Calculated properties

crystal; symmetry; system; functional; 3rd-order/2nd-order force ratio in percent for thermal displacements with classical statistics; 100 × τ_4ph⁻¹/τ_total⁻¹ for heat-carrying modes; 100 × κ_C/(κ_P + κ_C)
La2OSeF2; R-3m, #166; 600 K; r2SCAN; 21; 14; 21
zinc tin diarsenide; P-4m2, #115; 300 K; r2SCAN+rVV10; 17; 13; 0.00
zinc germanium diarsenide; P-4m2, #115; 300 K; r2SCAN; 16; 10; 0.00
Mg5SeS4; I4/mmm; at 600 K; r2SCAN; 26; 20; 15
AuGeP; C2, #5; 300 K; r2SCAN; 14; 8; 0.00
tellurium(VI) oxide; Pnna, #52; 300 K; r2SCAN; 13; 7; 1
suolunite (Ca2Si2O5(OH)2·H2O); Fdd2; at 300 K; r2SCAN; 16; 18; 38
Y2BiO2; I4/mmm, #139; 300 K; r2SCAN; 14; 12; 3
Ba2SrB2S6; C2/m, #12; 300 K; r2SCAN+rVV10; 18; 15; 16
FrNiAlF6; Imma, #74; 300 K; r2SCAN+U; 19; 14; 17
Al2Te5; I4/m, #87; 600 K; r2SCAN+rVV10; 25; 14; 5
TlErP2Se6; P21, #4; 300 K; r2SCAN+rVV10; 17; 11; 14
Sr3MnTi2O9; P-3m1, #164; 300 K; r2SCAN+U; 13; 14; 16
Ti6O; P-31c, #163; 600 K; r2SCAN; 20; 5; 8
manganese selenogallate; I-4, #82; 300 K; r2SCAN; 18; 8; 1
Y2GaSbO7; Imma, #74; 300 K; r2SCAN; 14; 12; 20
La2Pd2O5; P42/m, #84; 600 K; r2SCAN; 23; 7; 10
Cs2LiAsO4; Cmc21, #36; 300 K; r2SCAN; 19; 17; 20
CdV2(P2O7)2; P-1, #2; 600 K; r2SCAN+U; 18; 23; 47
LiSmO2; P21/c, #14; 300 K; r2SCAN; 15; 15; 24
MnP2S6; C2, #5; 600 K; r2SCAN+rVV10; 23; 10; 3
Ti2ZnN MAX phase; -; 600 K; r2SCAN; 20; 17; 3
La2SiO4Se; Pbcm, #57; 300 K; r2SCAN; 15; 6; 12
Zn2MnAl3S8; R-3m; at 300 K; r2SCAN; 17; 4; 5